Simulation summary

Task: estimate the r²SCAN+rVV10 result for C$_4$H$_{10}$NO$_5$P (space group No. 2).
Answer: mean Bader charge (C) 0.84 e, mean Bader charge (H) 0.12 e, mean Bader charge (P) 3.81 e, mean Bader charge (O) -1.34 e and mean Bader charge (N) -1.65 e

Q: What does r2SCAN meta-GGA give for Cu1 Ge4 Pt2 (space group No. 166)?
A: The reflectance (450 nm) is 61 %, the reflectance (550 nm) is 58 %, the reflectance (633 nm) is 66 % and the reflectance (650 nm) is 68 %.

Task: estimate the r²SCAN+rVV10 result for Pnma SnSe(100) deposited on P3$_2$21 SiO$_2$(10$\bar{1}$0).
Answer: work of separation 0.77 J/m², shortest distance across 2.05 Å and interface dipole -0.96 eV

Task: estimate the r2SCAN meta-GGA result for La1 Mg2 Ni1 (space group No. 63).
Answer: quadrupole coupling size (Mg) 2.88 MHz, highest NQR line (Mg) 0.775 MHz, field gradient Vzz (Ni) 6.61 ×10²¹ V/m², field gradient's asymmetry (Ni) 0.30, quadrupole coupling size (Ni) 25.9 MHz and highest NQR line (Ni) 13.1 MHz

Task: estimate the r2SCAN meta-GGA result for Au1 Ba1 In2 Si1 (space group No. 107).
Answer: calculated band gap 0.0 eV

Task: estimate the DFT (PBEsol) result for a neutral Ga vacancy (site 1 of 2) in ScInGaN3 (space group C2) (36-atom cell, from the pure elements).
Answer: formation energy 4.9 eV

Task: estimate the DFT-LDA result for VO$_2$(R).
Answer: magnetic moment 0.3 μB per atom

Task: estimate the PBEsol+D3 result for Au1 Cs1 Se2 Te1 (space group No. 15).
Answer: volume 30 Å³ per atom

Task: estimate the Hartree-Fock result for Ca2 O7 Sr1 Ti2 (space group No. 139) (on the lattice of Ca2SrHf2O7).
Answer: calculated smallest direct gap 12.22 eV

Task: estimate the r2SCAN meta-GGA result for Li3HfV2S6 (space group C2/m).
Answer: volume 17 Å³ per atom

Q: What does r²SCAN + spin-orbit coupling give for Ge1 Na8 O6 (space group No. 185)?
A: The r2SCAN gap with the coupling is 2.16 eV.

Q: What does r2SCAN meta-GGA give for Cu3 Ga4 Sr2 Zn1 (space group No. 115)?
A: The permittivity at 633 nm (ε1) is -14 and the permittivity at 633 nm (ε2) is 13.

Task: estimate the r2SCAN meta-GGA result for Al1 Ca3 (space group No. 221).
Answer: formation energy -0.1 eV per atom

Experimentally, Y3NbO7 (Fm-3m) has a Young's modulus of 236 GPa.
Q: What does HSE06 hybrid DFT give for Y3NbO7 (space group Pnma)?
A: The calculated smallest direct gap is 4.628 eV, the shear modulus (Hill average) is 80.17 GPa, the Young's modulus (Hill average) is 201.6 GPa, the Poisson's ratio (Hill average) is 0.257, the longitudinal speed of sound in a polycrystal is 6.738 km/s and the transverse speed of sound in a polycrystal is 3.852 km/s.

Task: estimate the r2SCAN meta-GGA result for an antimony-on-bismuth substitution in Ba1 Bi2 Pd4 (space group No. 136) (1 in 8).
Answer: lattice constant a 8.635 Å, lattice constant c 4.176 Å, mean distance from the doped site to its 6 nearest neighbours 2.723 Å and change in volume per atom -0.756 %

Task: estimate the r2SCAN meta-GGA result for B1 Ga1 P2 (space group No. 160) (+3% biaxial strain in the (0001) plane).
Answer: lowest optical phonon at the zone centre (negative if imaginary) 133.4 cm⁻¹, mean lattice thermal conductivity at 300 K 26.75 W/(m K), lattice thermal conductivity across the c axis at 300 K 25.20 W/(m K), lattice thermal conductivity along the c axis at 300 K 29.84 W/(m K) and mean lattice thermal conductivity at 300 K with a single isotope of each element 28.11 W/(m K)